Q: What does r²SCAN+rVV10 give for Ba2BiSnS5 (Cmc21)?
A: The electrons per atom (filled shells, Ba 5p) is 6.0, the band centre from the Fermi level (filled shells, Ba 5p) is -13.79 eV, the electrons per atom (filled shells, Bi 6s) is 1.9, the band centre from the Fermi level (filled shells, Bi 6s) is -11.48 eV, the electrons per atom (filled shells, Bi 6p) is 2.2 and the electrons per atom (filled shells, Sn 5s) is 1.5.

Task: estimate the r2SCAN result for Bi6MgO8(SO4)2 (No. 5).
Answer: theoretical non-polar reference's band gap 2.72 eV

Task: estimate the r2SCAN result for Au6Zn8Ga (No. 148).
Answer: bulk modulus 110 GPa

Q: What does PBEsol give for HgZn2S2Se (No. 156)?
A: The bulk modulus is 65 GPa.

Q: What does r2SCAN give for pyroxene-type BiGaO3 (012) (2 O termination above BiGa, from the bulk band edges)?
A: The surface electron affinity is 4.08 eV.

Task: estimate the HSE06 result for NaCuCoF5 (No. 2).
Answer: theoretical band gap 3.18 eV

Task: estimate the r²SCAN+rVV10 result for GdSbAt6 (No. 5).
Answer: site moments (Gd) 7.03 μB

Q: What does r²SCAN+rVV10 give for amorphous Zr58Pb37Ba5 oxide (remark: a learned potential made the glass)?
A: The mean Born charge (Ba) is 2.93 e, the mean Born charge (O) is -2.60 e, the mean Born charge (Pb) is 2.92 e and the mean Born charge (Zr) is 4.95 e.

Task: estimate the r2SCAN result for La2NiGe (Pnma).
Answer: interband ε2 (0.5 eV) 39, interband ε2 (0.75 eV) 34, interband ε2 (1 eV) 32, interband ε2 (1.25 eV) 29, interband ε2 (1.5 eV) 24 and interband ε2 (2 eV) 18

Q: What does HSE06 give for CsKMnBr4 (No. 11)?
A: The sizes of the largest moments within atomic spheres (Mn) is 4.39 μB.

Q: What does HSE06 give for YMn7O12 (No. 204)?
A: The theoretical band gap is 0.00 eV.

Task: estimate the PBEsol result for TaNb2RuN4 (No. 156).
Answer: energy of formation -0.76 eV/atom

Task: estimate the r²SCAN+rVV10 shifted to the HSE06 gap result for Li2LaYTe4 (No. 10).
Answer: refractive index at 589 nm (perpendicular to the bc plane) 3.06, refractive index at 589 nm (along b) 3.22 and refractive index at 589 nm (along c) 3.24

Q: What does r²SCAN+rVV10 with HSE06 band edges give for the Cu2MgSiSe4(010) [Pmn21]/CaI2(0001) [P-3m1] heterojunction?
A: The valence offset (film less substrate) is 1.24 eV and the conduction offset (film less substrate) is -0.920 eV.

Task: estimate the HSE06 result for O on N's site next to P on Si's site in β-Si3N4 (P63/m).
Answer: metastable transition level above valence band (-1/-2) 4.25 eV and metastable transition level below conduction band (-1/-2) 1.52 eV

Task: estimate the r2SCAN result for pseudo-hollandite RbCr5Se8 (temperature: 300 K).
Answer: frequency below which heat is carried in 100 nm grains (50%) 79 cm-1 and frequency below which heat is carried in 100 nm grains (90%) 155 cm-1